First-principles data

| Crystal | Space group | Case | Theory | Remark | Result |
|---|---|---|---|---|---|
| α-lanthanum disulfide | - | - | HSE06 + SOC | - | intrinsic Seebeck coefficient at 900 K -103 μV K⁻¹ |
| K2VBr2Cl4 | I4/m | - | r²SCAN+U+rVV10 | - | main component V_zz of the EFG tensor at Cl 10.6 ×10²¹ V/m²; asymmetry parameter of the electric field gradient at Cl 0.02; magnitude of the Cl quadrupole coupling constant 20.9 MHz; highest pure quadrupole resonance frequency of chlorine 10.4 MHz |
| La₄Ir₃ | C2/m | - | DFT-r2SCAN | - | calculated band-gap energy 0.00 eV |
| NaLi₅Sn₄ | R3m | holes | r²SCAN + SOC | The undoped crystal's own electrons and holes change the coefficient by 10 μV/K or more up to 10²¹ per cm³ at 300 K, up to 10²¹ at 600 K and up to 10²¹ at 900 K, and the second set's often at heavier doping and lower temperature too. Those values, of which some even have their sign reversed, hang on the overlap, and on giving electrons and holes the same relaxation time. r2SCAN can close a real gap. HSE06 gives these bands no gap | thermoelectric power (TEP) at room temperature with doping of 1e+18 per cubic centimetre -11 μV K⁻¹; thermoelectric power (TEP) at room temperature with doping of 1e+19 per cubic centimetre -11 μV K⁻¹; thermoelectric power (TEP) at room temperature with doping of 1e+20 per cubic centimetre -11 μV K⁻¹ |
| La₅TiIn₂N₂ | I4/mmm | - | SevenNet-0 (machine-learned potential) | - | G_VRH 23.96 GPa; VRH Young's modulus 64.40 GPa; stiffness matrix element C11 92.26 GPa; stiffness matrix element C12 56.08 GPa; stiffness matrix element C13 50.52 GPa; stiffness matrix element C33 123.9 GPa |
| NiAgAu | P4/nmm | - | r²SCAN + SOC | - | μ₀M_spin 0.16 T |
| BiInSe₃ | R3m | interstitial Bi (Biᵢ), at the allowed chemical potentials that minimize its formation energy | r²SCAN+rVV10 with HSE06 band edges | further charges may be stable | ΔH_f (E_F = E_VBM + E_g/2) 1.07 eV |
| Rb3La3PuO8 | R-3m | - | r²SCAN+U | - | E above hull 28 meV/atom; ρ 5.60 g cm⁻³ |
| AlGaAs₂ (001) contacted by NbCrN | - | - | r²SCAN with HSE06 band edges | this method failed its lab check | E_c − E_F at the interface 0.77 eV; E_F − E_v at the interface 0.97 eV |
| CaAgScS₃ | P2₁/m | Ca monovacancy (V_{Ca}) | DFT-HSE06 | further charges may be stable | (2+/0) CTL above the VBM 0.20 eV; (2+/0) CTL below the CBM 1.35 eV; (0/2-) CTL above the VBM 0.22 eV; (0/2-) CTL below the CBM 1.34 eV |
| AgGeSiP₃ (010) | Cm | thickness t = 3.8 Å | DFT-PBEsol | - | surface ionization potential (IP) 5.28 eV |
| Ba₂RhPdSn₄ | Amm2 | at p = 6 GPa | SCAN | - | average DOS within approximately ±0.2 eV of the Fermi level 0.406 states/eV per atom |